First-principles data

We ran r²SCAN shifted to the HSE06 gap on IrK2La2O7 (R-3c) and found that its n(0) is 2.21, its optical dielectric constant is 4.87, its n(589 nm) is 2.48, its static electronic birefringence is 0.100, its refractive-index anisotropy at 589 nm is 0.268 and its direct absorption onset at α = 1 μm⁻¹ is 2.29 eV.